Computed values

Task: estimate the r2SCAN+rVV10 result for C18H24CuN12O10V2 (space group P-1, triclinic).
Answer: zz component of the Cu electric-field-gradient tensor in its principal axis system -9.67 ×10²¹ V/m², EFG asymmetry parameter η at the Cu site 0.04, modulus of the copper nuclear quadrupole coupling e²Qq/h 51.4 MHz, highest NQR transition frequency for Cu 25.7 MHz, zz component of the V electric-field-gradient tensor in its principal axis system 5.08 ×10²¹ V/m² and EFG asymmetry parameter η at the V site 0.92

Q: What does r2SCAN give for Mo4Al (space group I4/m)?
A: The abs. cross section per particle volume (small sphere in water, 400–700 nm) is 8.0 μm²/μm³ and the abs. cross section per particle volume (small sphere in water, 700–1350 nm) is 3.0 μm²/μm³.